DFT results

AlBN2 (space group P-4m2, no. 115) | PBEsol on HSE06 bands + spin-orbit coupling | electron mobility at 300 K (along c): 433.1 cm²/(V s) | hole mobility at 300 K (mean over directions): 90.22 cm²/(V s) | hole mobility at 300 K (in the basal plane): 102.8 cm²/(V s) | hole mobility at 300 K (along c): 65.08 cm²/(V s)